When Hf₂Zr₄FeSn₂ [Amm2, orthorhombic] is calculated with HISS, the unit cell volume (Z = 2) is 378.6 Å³ and the volume per atom is 21.03 Å³.
When Ti₃Pd [Pm-3n, cubic] is calculated with HISS, the unit cell volume is 126.9 Å³ and the number of formula units Z is 2.
We ran r2SCAN+D4 on (C₂N₂SCl₂)(Cl₂) [P-1, triclinic] and found that its unit cell volume is 392.0 Å³ and its number of atoms in the cell is 18.
When SnMoO4F2 [Pmmm] is calculated with PET-OMAD-S (machine-learned potential), the unit cell volume (8 atoms) is 121.1 Å³.
We ran r2SCAN+D3(BJ) on BaAu2O4 [I41/a] and found that its unit cell volume is 424.9 Å³ and its number of atoms in the cell is 28.
When TaWAl₂ [Pm, monoclinic] is calculated with r²SCAN, the unit cell volume (Z = 1) is 63.36 Å³.
When Sr2RuTlO6 [Fm-3m] is calculated with HSE (remark: not the ground state), the unit cell volume is 546.9 Å³, the number of atoms in the cell is 40 and the volume per atom is 13.67 Å³.
We ran GGA-PBE on Ba₅Si₃ [I4/mcm, tetragonal] and found that its unit cell volume is 1195 Å³ and its number of formula units Z is 4.